First-principles data

With r2SCAN meta-GGA, we obtain for NiCuBi6 (Pmn21) a net moment per formula unit of 0.00 μB.

Calculations on CaVO2 (R-3m) with r²SCAN+U yield a net moment per formula unit of 0.00 μB.

With r2SCAN meta-GGA, we obtain for tetragonal K<sub>2</sub>MgBr<sub>4</sub> (I4/mmm) a net moment per formula unit of 0.00 μB.

With DFT (PBEsol), we obtain for CoPd2Ni9 (P4/mmm) (remark: another spin order may be lower) a net moment per formula unit of 8.19 μB.

With r2SCAN meta-GGA, we obtain for Ag2ZnCoTeO6 (C2) (remark: another spin order may be lower) a net moment per formula unit of 3.00 μB.

Calculations on orthorhombic Sr<sub>3</sub>Ag<sub>2</sub>In<sub>9</sub> (Immm) with r2SCAN meta-GGA yield a net moment per formula unit of 0.00 μB.

With DFT (PBEsol), we obtain for monoclinic Co<sub>2</sub>Al<sub>3</sub>Ni<sub>3</sub> (Pm) (remark: another spin order may be lower) a net moment per formula unit of 1.48 μB.

With r²SCAN+rVV10, we obtain for CdSnGeAsP (P1) a net moment per formula unit of 0.00 μB.